Task: estimate the DFT (PBE) result for SnRh in Pm-3m, cubic.
Answer: cell volume V 34.92 Å³ and number of atoms in the cell 2

Q: What does DFT (PBEsol) give for AlGaN2 in R-3m?
A: The unit cell volume (hexagonal axes, 12 atoms) is 107.6 Å³ and the volume per atom is 8.970 Å³.

Task: estimate the SevenNet-0 (machine-learned potential) result for Cu4Y3Si2Ge2 in Cm, monoclinic.
Answer: volume of the unit cell 381.7 Å³, number of formula units Z 2 and volume per atom 17.35 Å³

Q: What does PET-MAD-S 1.6 (machine-learned potential) give for RaAgSF in P4/nmm?
A: The volume of the conventional unit cell is 184.5 Å³ and the number of formula units Z is 2.

Task: estimate the rMS-RPBEl result for SnSc3 in Pm-3m, cubic.
Answer: unit cell volume (Z = 1) 93.72 Å³

Task: estimate the PET-MAD-S 1.6 (machine-learned potential) result for PdPt in Fd-3m, cubic.
Answer: unit cell volume (Z = 16) 483.6 Å³ and volume per atom 15.11 Å³

Q: What does RPBE give for WGeSi in I4mm, tetragonal?
A: The unit cell volume is 88.73 Å³ and the number of atoms in the cell is 6.

Q: What does r2SCAN+rVV10 give for orthorhombic cobalt monophosphide?
A: The conventional cell volume is 89.76 Å³, the number of atoms in the cell is 8 and the volume per atom is 11.22 Å³.

Task: estimate the DFT (r2SCAN) result for Pt8YbRb in P6/mmm, hexagonal.
Answer: unit-cell volume (Z = 1) 225.0 Å³

Task: estimate the r2SCAN+D3(BJ) result for TaNbPt2S6Se2 in Cm.
Answer: cell volume 468.9 Å³ and number of atoms in the cell 24

Task: estimate the BEEF-vdW result for eulytine (bismuth orthosilicate).
Answer: unit cell volume 1154 Å³, number of formula units Z 4 and volume per atom 15.19 Å³

Q: What does DFT (r2SCAN) give for scandium oxyorthosilicate in Cmc2_1, orthorhombic?
A: The unit cell volume is 366.7 Å³ and the number of formula units Z is 4.